First-principles data

| crystal | space group | system | theory | remark | result |
|---|---|---|---|---|---|
| Mn2PtSe6 | C2/m | at 600 K | r2SCAN+rVV10 | - | lattice thermal conductivity (κl) along [100] 4.6 W m-1 K-1; LTC along the b-axis 14 W m-1 K-1; phonon thermal conductivity parallel to c 3.4 W m-1 K-1 |
| rhombohedral Pt2KS3 | #166 | interstitial H atom (H_i), in the growth that favours it most | r2SCAN with HSE06 band edges | - | formation energy (EF = Eg/2) 1.39 eV |
| cubic MoZr2 | #227 | - | r²SCAN | - | volume per atom 21 Å^3/atom |
| a-C:H (89 at.% C and 11 at.% H, density 3.221 g/cm³) | - | - | r2SCAN+rVV10 | a learned potential made the glass; the glass is under strong stress; this method failed its lab check; its conductivities tend to be low | thermal conductivity (Allen-Feldman, 600 K) 3.80 W m-1 K-1 |